{"compound": "delafossite silver indium oxide", "method": "PBEsol", "unit cell volume (hexagonal axes, Z = 3) [Å³]": 175.6, "volume per atom [Å³]": 14.63}